First-principles data

Pb2GeS4 in P21/c by r2SCAN and r2SCAN+rVV10 -> optical permittivity ε_opt 7.53, ionic dielectric constant 18.6, refr. index 2.74, birefringence Δn 0.212, sub-bandgap reflectance 0.217, αe 29.2 Å³ per formula unit
Ag3Sc3TiSe8 in R-3m by DFT-r2SCAN -> optical permittivity ε_opt 10.5, ionic dielectric constant 39.4, refr. index 3.24, birefringence Δn 0.432, sub-bandgap reflectance 0.279, αe 62.5 Å³ per formula unit
Ba₂Sr₂As₂O in I4/mmm, no. 139 by r2SCAN and r2SCAN+rVV10 -> optical permittivity ε_opt 7.21, ionic dielectric constant 19.0, refr. index 2.69, birefringence Δn 0.184, sub-bandgap reflectance 0.209, αe 33.0 Å³ per formula unit
Ga₅P₃Se₃ in Pmm2, no. 25 by DFT-HSE06 -> optical permittivity ε_opt 7.78, refr. index 2.79, birefringence Δn 0.010, sub-bandgap reflectance 0.223, αe 40.7 Å³ per formula unit
olivine-type BeAl₂O₄ by DFT (LDA) -> optical permittivity ε_opt 3.15
Sr₆YFe(BO₃)₆ in R-3, no. 148 by DFT-HSE06 -> optical permittivity ε_opt 3.07, refr. index 1.75, birefringence Δn 0.032, sub-bandgap reflectance 0.075, αe 38.5 Å³ per formula unit
rhodochrosite (MnCO₃) by DFT-HSE06 -> optical permittivity ε_opt 3.05, refr. index 1.75, birefringence Δn 0.205, sub-bandgap reflectance 0.074, αe 5.01 Å³ per formula unit [experiment: refractive index = 1.738 (calcite type, geometric mean of ordinary (twice) and extraordinary indices), size of the birefringence = 0.22 (rhodochrosite, at 589 nm)]
SrAcGaTiO₆ in P4/nmm, no. 129 by PBE0 -> optical permittivity ε_opt 4.44, lowest zone-centre optical mode frequency -67 cm⁻¹, maximum phonon frequency ω_max at Γ (with NAC) 814 cm⁻¹
K₄LaNp₃S₈ in R-3m, no. 166 by r2SCAN+rVV10 shifted to the HSE06 gap -> optical permittivity ε_opt 5.53
CsCdAuS₂ in Cmme, no. 67 by DFT-HSE06 -> optical permittivity ε_opt 4.69, refr. index 2.17, birefringence Δn 0.233, sub-bandgap reflectance 0.136, αe 18.2 Å³ per formula unit
BaRh₂O₆ in P-31m, no. 162 by DFT-HSE06 -> optical permittivity ε_opt 9.78, refr. index 3.13, birefringence Δn 1.615, sub-bandgap reflectance 0.266, αe 23.6 Å³ per formula unit
Sr2NiMoO6 in Fm-3m by r2SCAN+U and HSE06 (remark: has imaginary modes) -> optical permittivity ε_opt 4.73, refr. index 2.17, birefringence Δn 0.000, sub-bandgap reflectance 0.137, αe 16.2 Å³ per formula unit, highest polar LO phonon frequency 789 cm⁻¹
Na3BiMg2O6 in C2/m by DFT-HSE06 -> optical permittivity ε_opt 3.25, refr. index 1.80, birefringence Δn 0.142, sub-bandgap reflectance 0.082, αe 14.1 Å³ per formula unit
CaMnOSe in Cmc2₁, no. 36 by DFT-HSE06 -> optical permittivity ε_opt 4.66, refr. index 2.16, birefringence Δn 0.125, sub-bandgap reflectance 0.134, αe 10.2 Å³ per formula unit
perovskite KVF₃ by DFT-HSE06 -> optical permittivity ε_opt 2.23, refr. index 1.49, birefringence Δn 0.000, sub-bandgap reflectance 0.039, αe 4.93 Å³ per formula unit
LiLa₂VO₆ in P-1, no. 2 by DFT-r2SCAN -> optical permittivity ε_opt 3.91, ionic dielectric constant 10.7, refr. index 1.98, birefringence Δn 0.067, sub-bandgap reflectance 0.108, αe 16.4 Å³ per formula unit